With r2SCAN meta-GGA, we obtain for KScO2 (R-3m) (window: 100 140) a ν of the strongest IR band within 100–140 cm⁻¹ of 128 1/cm, an IR intensity of the strongest mode between 100 and 140 cm⁻¹ of 2 km/mol per formula unit, a summed intensity of all IR-active modes within 100–140 cm⁻¹ per unit volume of 0.03 km/mol per Å³, a relative contribution of the most intense infrared peak in the range 100–140 cm⁻¹ to the total intensity of the whole spectrum of 0.0 % and a maximum phonon frequency ω_max at the Gamma point (no NAC) of 534 1/cm.